compound & symmetry & functional & remark & result \\
\hline
SrHg4F12 & Im-3 & r2SCAN meta-GGA & - & unit cell volume 636.8 Å³; number of atoms in the cell 34; volume per atom 18.73 Å³ \\
K2Al2P2S & C2/m & DFT (PBEsol) & - & unit cell volume 336.6 Å³; number of formula units Z 2 \\
Cu2InScO4 & P-3m1 & SevenNet-l3i5 (machine-learned potential) & - & unit cell volume (Z = 1) 108.9 Å³ \\
Ti3PdZn2 & P4mm & r2SCAN meta-GGA & - & unit cell volume (6 atoms) 92.58 Å³; volume per atom 15.43 Å³ \\
CaIr5Si3 & P21/m & r2SCAN meta-GGA & - & unit cell volume (18 atoms) 273.8 Å³ \\
Th2Ni3 & Cmcm & DFT (PBE) & - & unit cell volume (Z = 4) 396.0 Å³ \\
γ-CuTi-type ZrAg & - & B3LYP & - & unit cell volume 83.48 Å³; number of atoms in the cell 4 \\
CsRbAuBr4 & Pmmm & r2SCAN meta-GGA & - & unit cell volume (Z = 1) 283.6 Å³; volume per atom 40.51 Å³ \\
Cd3PbSe4 & Pm-3m & HSE06 hybrid DFT & - & unit cell volume 196.8 Å³; number of formula units Z 1 \\
GdLuO3 & Pba2 & r2SCAN meta-GGA & - & unit cell volume 1184 Å³; number of atoms in the cell 80 \\
Li4AsH & I41/a & DFT (PBEsol) & - & unit cell volume 355.3 Å³; number of atoms in the cell 24 \\
CdMnS2 & R3m & PET-OMat-S (machine-learned potential) & not the ground state & unit cell volume (hexagonal axes, Z = 3) 289.1 Å³; volume per atom 24.10 Å³ \\
TiS2 & P-3m1 & r2SCAN+rVV10 & - & unit cell volume (Z = 1) 57.71 Å³ \\
In4Co4BiSb3 & P-43m & r2SCAN-L & - & unit cell volume 241.4 Å³; number of formula units Z 1 \\
ZnNiP2S6 & P2/m & r2SCAN+rVV10 & - & unit cell volume 383.0 Å³; number of atoms in the cell 20; volume per atom 19.15 Å³ \\
Sc2Y & I4/mmm & OFR2 & - & unit cell volume 161.0 Å³; number of formula units Z 2 \\
Si2GeC & P-4m2 & GFN1-xTB (tight binding) & - & unit cell volume 65.23 Å³; number of atoms in the cell 4; volume per atom 16.31 Å³ \\
BiTeO4 & C2 & r2SCAN meta-GGA & - & unit cell volume 672.0 Å³; number of formula units Z 8 \\
Y3FeAl3Si2 & P-62m & r2SCAN meta-GGA & - & unit cell volume 172.0 Å³; number of atoms in the cell 9; volume per atom 19.11 Å³ \\
CuInZrTe3 & Cmcm & r2SCAN+rVV10 & - & unit cell volume (24 atoms) 646.3 Å³ \\
CaHf4O9 & P-1 & r2SCAN meta-GGA & - & unit cell volume 331.2 Å³; number of formula units Z 2; volume per atom 11.83 Å³ \\
Pd2Ge & P63/mmc & DFT (PBE) & - & unit cell volume 91.94 Å³; number of atoms in the cell 6 \\
LaTiGe & I4/mmm & r2SCAN+rVV10 & - & unit cell volume (Z = 4) 283.8 Å³ \\
CuO & P42/m & DFT (PBE) & - & unit cell volume (16 atoms) 166.4 Å³ \\